Computed values

| Formula | Symmetry | Case | Functional | Remark | Result |
|---|---|---|---|---|---|
| TiSn3SSe7 | #156 | under 3 GPa pressure | LDA | - | V/N 21.7 Å³/atom |
| V7Au | I4/mmm | - | r2SCAN | metallic, and in good metals electrons carry most of the heat | bulk/shear modulus ratio 2.51; longitudinal sound velocity vL 5.66 km s⁻¹; transverse speed of sound 2.89 km s⁻¹; average sound velocity 3.23 km s⁻¹; TD 403 K; glass limit of κ_lat 1.1 W/m·K |